Within DFT-r2SCAN, CaAsP (space group Pm) (at 300 K) is found to have a phonon frequency below which 50% of the heat is carried for a grain size of 100 nm of 80 cm-1 and a phonon frequency below which 90% of the heat is carried for a grain size of 100 nm of 167 cm-1.

V$_{\mathrm{In}}$ in cubic CaIn$_2$O$_4$ (calcium indium oxide) (space group Fd-3m) (optimal growth conditions for forming the defect) was studied in r²SCAN with HSE06 band edges, where its defect formation energy at mid-gap equals 5.57 eV.

Si→N substitution at the PtSi(110)/Si(111) junction interface (areal density 1.3 × 10¹⁴ cm⁻²) was studied in DFT-HSE06 (remark: another sort of site lies lower; an idealized interface; the same calculation in r2SCAN failed its lab check), where its electron injection barrier at the contact equals 0.81 eV and its Schottky barrier height for holes equals 0.34 eV.

monoclinic BaEuVO$_4$ (space group C2) was studied in DFT-HSE06, where its calculated single-spin-channel band gap equals 3.63 eV.

trigonal FrRbAg$_2$Te$_2$ (space group P-3m1) (shear strain of +2.25% between the [11-20] and [1-100] directions) was studied in DFT-r2SCAN, where its frequency of the lowest Γ-point optical mode (negative values denote imaginary frequencies) equals 34.66 cm-1.

rhombohedral Th$_2$Se$_3$ (dithorium triselenide) (space group R-3m) was studied in r²SCAN+rVV10, where its formation energy per atom equals -1.8 eV/atom. As measured, Th2Se3 (Pnma) has a formation enthalpy of -936 kJ/mol (298 K, static bomb calorimetry).

LiBaScF6 (space group P-31c) was studied in DFT-r2SCAN, where its basal-plane hole effective mass equals 10 m₀ and its c-axis hole effective mass equals 5.7 m₀.

orthorhombic Ba$_2$IrPdIn$_4$ (space group Amm2) was studied in DFT-r2SCAN, where its Pd-site V$_{zz}$ equals 8.80 ×10²¹ V/m², its EFG asymmetry (Pd) equals 0.02, its magnitude of the Pd quadrupole coupling constant equals 140 MHz and its position of the highest-frequency peak in the palladium NQR spectrum equals 42.1 MHz.